{"formula": "Tl2HgSnTe4", "sg": "I-42m", "xc": "r2SCAN + SOC", "remark": "The undoped crystal's own electrons and holes change the coefficient by 10 μV/K or more up to 10¹⁸ per cm³ at 300 K, up to 10¹⁹ at 600 K and up to 10²⁰ at 900 K, and the second set's often at heavier doping and lower temperature too. Those values, of which some even have their sign reversed, hang on the gap, and on giving electrons and holes the same relaxation time. r2SCAN usually makes a gap too narrow. HSE06 gives these bands a gap of 0.38 eV", "Seebeck coefficient S_a of the undoped material at 300 K [μV K⁻¹]": -118, "Seebeck coefficient S_a of the undoped material at 600 K [μV K⁻¹]": -95, "Seebeck coefficient S_a of the undoped material at 900 K [μV K⁻¹]": -98, "thermopower S (undoped, c direction, 300 K) [μV K⁻¹]": -398, "thermopower S (undoped, c direction, 600 K) [μV K⁻¹]": -273, "thermopower S (undoped, c direction, 900 K) [μV K⁻¹]": -224}
{"formula": "ZrCuSiAs", "sg": "P4/nmm", "xc": "r2SCAN + SOC", "remark": "The undoped crystal's own electrons and holes change the coefficient by 10 μV/K or more up to 10²¹ per cm³ at 300 K, up to 10²¹ at 600 K and up to 10²¹ at 900 K, and the second set's often at heavier doping and lower temperature too. Those values, of which some even have their sign reversed, hang on the overlap, and on giving electrons and holes the same relaxation time. r2SCAN can close a real gap. HSE06 gives these bands no gap", "thermoelectric power of the undoped crystal at 600 K [μV K⁻¹]": -14, "thermoelectric power of the undoped crystal at 900 K [μV K⁻¹]": -18}